Simulation summary

Formula, Space group, System, lab value, Method, Remark, net magnetization [μB per atom]
Al2Cu3Sc, "P63/mmc, #194", -, -, r²SCAN, -, 0.00
Sn2Mn3Co3O16, "Cm, #8", -, -, r2SCAN+U, -, 0.00
Fe3Cr5Mn3Si5, "R3m, #160", (0001) in-plane biaxial strain of -1.5%, -, r2SCAN+rVV10, doubtful, 0.24
K2TiF6, P-3m1, -, -, r2SCAN+U+rVV10, -, 0.00
YZnGe, P63/mmc, -, -, rev-vdW-DF2, -, 0.00
CrK2H5, "P4/mmm, #123", -, -, r²SCAN, -, 0.00
Fe2P, P-62m, -, saturation moment per atom = 0.98 μB (hexagonal), r2SCAN0, in its own antiferromagnetic order, 0.00
PdY5Te4, "I4/m, #87", -, -, r2SCAN+rVV10, -, 0.06
Ce4N2S3, "C2/m, #12", -, -, r²SCAN, -, 0.43
Eu2Cs3Cl7, "I4/mmm, #139", -, -, r2SCAN+rVV10, -, 1.17
Ac2MgGeO6, C2/m, -, -, HSE06, -, 0.00
Rh2GaScO6, "R3, #146", -, -, r²SCAN, -, 0.00